First-principles data

Within PBEsol, tetragonal Ti₂Rh in I4/mmm, No. 139 is found to have a volume per atom of 14.8 Å³ per atom.